Formula & Symmetry & System & Functional & Calculated bandgap energy [eV] \\
\hline
LaRh3Te6 & Cmc2_1, no. 36 & no spin & hybrid DFT (HSE06) & 0.77 \\